First-principles data

Q: What does r2SCAN+rVV10 give for monoclinic UOIBr (Pc, No. 7)?
A: The minimum U–O interatomic distance is 2.08 angstrom, the minimum U–Br interatomic distance is 3.01 angstrom and the minimum U–I interatomic distance is 3.19 angstrom.